ScHf5N4 (space group C2/m, no. 12), interstitial B atom (B(i)) | DFT (r2SCAN) | E_bind (single B interstitial): 2.05 eV | relaxation volume Ω_rel of an interstitial boron atom: 5.0 Å^3 | ΔM_tot of the cell on adding one B atom: 0.00 Bohr magnetons
In3Te2 (space group R-3m, no. 166), interstitial B atom (B(i)) | r2SCAN+rVV10 | E_bind (single B interstitial): -2.49 eV | relaxation volume Ω_rel of an interstitial boron atom: 12.5 Å^3 | ΔM_tot of the cell on adding one B atom: 0.00 Bohr magnetons